{"compound": "Ca2MoO6Sr", "space_group": "R3", "system": "non-spin-polarized", "method": "DFT (r2SCAN)", "density [g/cm³]": 4.22, "cohesive energy [eV/atom]": 5.72}
{"compound": "RhSc", "space_group": "R-3m", "method": "DFT-PBEsol", "elastic constant C44 [GPa]": 61.21, "Poisson's ratio (Hill average)": 0.323, "longitudinal speed of sound in a polycrystal [km/s]": 5.588, "transverse speed of sound in a polycrystal [km/s]": 2.855, "elastic Debye temperature [K]": 376.4, "expt.": "RhSc (CsCl type, Pm-3m): Debye temperature = 409 K (calorimetric, extrapolated to 0 K)"}
{"compound": "Rb3AgO", "space_group": "P63/mmc", "method": "hybrid DFT (HSE06)", "net moment [μB/atom]": 0.00}
{"compound": "BaCaCl4", "space_group": "C2/c", "method": "r2SCAN+rVV10", "density [g/cm³]": 2.97, "energy above competing phases [meV/atom]": 28, "cohesive energy [eV/atom]": 4.51}
{"compound": "lanthanum metaborate", "space_group": "C2/c", "method": "r2SCAN+rVV10", "density [g/cm³]": 4.25, "energy above competing phases [meV/atom]": 20, "cohesive energy [eV/atom]": 7.04, "expt.": "density = 4.219 g/cm³ (single crystal, calculated from X-ray cell)"}
{"compound": "F6Rb3Y", "space_group": "Fm-3m", "method": "DFT (r2SCAN)", "computed least direct gap [eV]": 6.65}
{"compound": "AlC2LiO6", "space_group": "R-3", "method": "DFT (r2SCAN)", "shear modulus [GPa]": 59, "Young's modulus [GPa]": 144}
{"compound": "BNiO3", "space_group": "R-3", "method": "DFT (r2SCAN)", "density [g/cm³]": 4.74, "cohesive energy [eV/atom]": 5.65}
{"compound": "MoNiP2", "space_group": "P6_3/mmc", "method": "a learned potential, quasi-harmonic to first order, on a structure that the potential relaxed and DFT didn't", "mean linear thermal expansion at 300 K by a learned potential [10⁻⁶/K]": 6.9, "mean linear thermal expansion from 300 to 1000 K by a learned potential [10⁻⁶/K]": 7.7, "mean Grüneisen parameter at 300 K by a learned potential": 1.50, "thermal pressure coefficient at 300 K by a learned potential [MPa/K]": 4.00, "thermal expansion along a at 300 K by a learned potential [10⁻⁶/K]": 5.1, "thermal expansion along b at 300 K by a learned potential [10⁻⁶/K]": 5.1}
{"compound": "MgScSn2", "space_group": "P4/mmm", "method": "DFT (r2SCAN)", "resistivity at 300 K of a square wire 8 nm wide in r2SCAN [μΩ cm]": 30.8}
{"compound": "K2O3Se", "space_group": "P-3m1", "method": "DFT-PBE", "volume [Å³/atom]": 20.3}
{"compound": "Eu2InKS4", "space_group": "I-42m", "method": "DFT-PBEsol", "energy to lift an f electron into the empty bands, in the Hubbard-I limit [eV]": 2.0}